Simulation summary

r2SCAN+DMFT at 600 K with a fixed double counting, paramagnetic predicts that Cu12ZrV4Se16 (I-43m) (double counting: fixed, bands: r2scan, kelvin: 600) has a DMFT spectral gap in the paramagnetic state of 0.0 eV, a DMFT long-time local moment along one axis in the paramagnetic state, maximum over sites of 1.04 μB and a maximum DMFT instantaneous local moment √⟨m_z²⟩ of 1.97 μB. r2SCAN+DMFT at 300 K with a fixed double counting, paramagnetic gives Sc2Mn3Si (P63/mmc) (double counting: fixed, bands: r2scan, kelvin: 300) a DMFT spectral gap in the paramagnetic state of 0.0 eV, a DMFT long-time local moment along one axis in the paramagnetic state, maximum over sites of 0.54 μB and a maximum DMFT instantaneous local moment √⟨m_z²⟩ of 2.29 μB.